Calculated properties

Ti3Li3As4 (P-3m1, trigonal); r²SCAN (remark: the magnetic order is undecided); magnetic moment per formula unit: 0.86 μB
Re11MnC4 (Amm2); GGA-PBE; magnetic moment per formula unit: 0.02 μB
InLi3K2O4 (P-1, triclinic); r²SCAN; net magnetic moment: 0.00 μB per formula unit
ZnSb2 (P21/c); r²SCAN; magnetic moment: 0.00 μB per formula unit
TcNiO3 (R-3, rhombohedral); r²SCAN (remark: the magnetic order is undecided); magnetic moment: 0.00 μB/formula unit
IrO2H (Pnnm, orthorhombic); r²SCAN+rVV10; total magnetic moment: 0.00 μB per formula unit
BeCdSiO4 (I-4, tetragonal); r²SCAN; total spin moment: 0.00 μB/formula unit
Co2RhMo (P4/mmm, tetragonal); GGA-PBE (remark: another spin order may be lower); M_tot per f.u.: 0.68 Bohr magnetons